DFT results

Within r²SCAN+rVV10, Ag2Al2Te3S (space group C2) is found to have a total magnetic moment of 0.00 μB per formula unit.
Ir4Ni5Pt (space group Amm2) was studied in DFT-PBEsol, where its total spin moment equals 0.45 μB/formula unit.
Within DFT-HSE06, Sr7Ag8Cd(AsO4)8 (space group Cm) is found to have a net magnetic moment of 0.00 μB per formula unit.
Within DFT-r2SCAN, Mg2SiO4 (space group Imm2) is found to have a net moment of 0.00 μB/formula unit.
EuBiW2O9 (space group Pnma) was studied in DFT (LDA), where its total spin moment per formula unit equals 6.00 μB.
Within MS1, La2CrCu3P4 (space group P-4m2) (remark: another spin order may be lower) is found to have a total magnetic moment per formula unit of 4.67 Bohr magnetons.
CaYAlO4 (space group I4mm) was studied in DFT-HSE06, where its magnetic moment equals 0.00 μB per formula unit.
RbCoCl4 (space group I41/a) was studied in r²SCAN+U (remark: the magnetic order is undecided), where its total magnetic moment per formula unit equals 0.00 Bohr magnetons.
YGaTe2 (space group R-3m) was studied in r²SCAN+D4, where its total magnetic moment per formula unit equals 0.00 Bohr magnetons.
Within r²SCAN+U, Bi2MnRuO8 (space group Cmmm) is found to have a total spin moment per formula unit of 0.00 μB.
Within r²SCAN+U, Cu3Ti2Ta2O12 (space group Pn-3) is found to have a magnetic moment per formula unit of 0.00 μB.
Within r²SCAN+U, Pb2BiFeO6 (space group C2/m) is found to have a magnetic moment of 0.00 μB/formula unit.
Within DFT-r2SCAN, Mn2FeGa2Al (space group Pmm2) is found to have a net magnetic moment of 0.00 μB per formula unit.
Within DFT-PBE, LaPS (space group Imm2) is found to have a total magnetic moment per formula unit of 0.00 μB.
La2Ag2Mn3O10 (space group I4/mmm) was studied in DFT-r2SCAN (remark: another spin order may be lower), where its magnetic moment per formula unit equals 8.99 μB.
Pr2VSbO8 (space group I-4m2) was studied in DFT-r2SCAN (remark: 4f moments left out), where its net magnetic moment equals 0.00 μB per formula unit.
Rb2AlF5 (space group P4/mmm) was studied in DFT-r2SCAN, where its magnetic moment equals 0.00 μB/formula unit.
BaNiZnF6 (space group P312) was studied in rMS-RPBEl (remark: another spin order may be lower), where its total spin moment per formula unit equals 2.00 μB.
Mg2Co3O8 (space group R-3m) was studied in DFT-r2SCAN (remark: the magnetic order is undecided), where its net magnetic moment equals 3.00 μB/formula unit.
A15 V3Ge (space group Pm-3n) was studied in OFR2, where its total magnetic moment equals 0.19 μB/formula unit.
Fe6Al2PN (space group C2/m) was studied in HSEsol (remark: another spin order may be lower), where its net magnetic moment equals 16.69 μB per formula unit.
Within M06-SX, CeZrSbO6 (space group P312) (remark: another spin order may be lower) is found to have a total spin moment per formula unit of 1.00 μB.
WSe2 (space group P3m1) was studied in DFT-PBE, where its magnetic moment equals 0.00 μB per formula unit.
MnAu4 (space group I4/m) was studied in AM05, where its net magnetic moment equals 4.14 μB/formula unit.